With r2SCAN, we obtain for tetragonal Cu2MgSc2 (space group P4/mbm, no. 127) an interband imaginary permittivity ε″ at 3 eV of 7.5 and an interband imaginary permittivity ε″ at 5 eV of 6.5.
Calculations on triclinic CrInLa3S7 (space group P1, no. 1) with r2SCAN yield a square root of the a-axis mean-square displacement of La at 298 K of 0.115 angstrom, a r.m.s. amplitude of vibration of lanthanum parallel to the b axis at 298 K of 0.094 angstrom, a root mean square atomic displacement (La, ∥ c, 298 K) of 0.093 angstrom, a square root of the a-axis mean-square displacement of In at 298 K of 0.088 angstrom, a r.m.s. amplitude of vibration of indium parallel to the b axis at 298 K of 0.114 angstrom and a root mean square atomic displacement (In, ∥ c, 298 K) of 0.113 angstrom.